First-principles data

crystal  symmetry  case  method  remark  result
La4CuIn3  Pmm2  uniaxial [010] strain of -1%  r2SCAN+D3(BJ)  -  DOS within ~0.2 eV of E_F 0.840 states/eV per atom; strain energy E_s 0.349 meV/atom; stress along the uniaxial loading direction (positive for tension) -0.370 GPa
BaPdZn2Ga  P4/mmm  -  r²SCAN  -  ΔH_f -0.39 eV atom⁻¹
interface between crystalline HfScN2 and a-HfO2  -  -  r2SCAN with HSE06 band edges  a learned potential made the glass; doubtful  p-type barrier height 4.502 eV
Fe3NiPt4  Pmma  -  r²SCAN  -  ΔH_f -0.30 eV atom⁻¹